compound  space group  case  functional  remark  result
Cs₃Na₂HgF₉  P3̄m1  -  DFT-r2SCAN  -  sizes of spin moments (with spin-orbit coupling, Hg) 0.50 μB; net spin moment (with spin-orbit coupling) 1.96 μB per formula unit
TiZrSe₂Te₂  C2/m  -  rVV10  -  mean distance from the Ti site to its 6 nearest neighbours 2.749 Å
LuPdGa₂  Cmcm  -  DFT-r2SCAN  -  field gradient Vzz (Lu) -8.03 ×10²¹ V/m²; field gradient's asymmetry (Lu) 0.98; quadrupole coupling size (Lu) 678 MHz; highest NQR line (Lu) 130 MHz; field gradient Vzz (Pd) 3.87 ×10²¹ V/m²; field gradient's asymmetry (Pd) 0.78
La₃YRh₈  R3m  -  DFT-r2SCAN  -  electrons per atom (filled shells, La 5d) 2.2; band centre from the Fermi level (filled shells, La 5d) -2.64 eV; electrons per atom (filled shells, La 4f) 0.2; band centre from the Fermi level (filled shells, La 4f) -1.83 eV; electrons per atom (filled shells, Y 4d) 1.9; band centre from the Fermi level (filled shells, Y 4d) -2.55 eV
Ru₂AuZn₉  P4/mmm  -  DFT-r2SCAN  -  volume 13.9 Å³/atom
MnIr₃  P4/mmm  -  PET-OMat-S (machine-learned potential)  not the ground state  volume 13.9 Å³/atom
Y₂RhGa₃  -  thin film exposing the (101̄0) face, thickness ≈ 14 Å, indices referred to the ordered cell, In substituted for the outermost Ga  DFT-PBEsol  -  work function 3.30 eV
ScNi₂Ga/zinc oxide (0001) metal-semiconductor junction  -  -  r2SCAN with HSE06 band edges  this method failed its lab check  electron barrier -0.71 eV; hole barrier 3.21 eV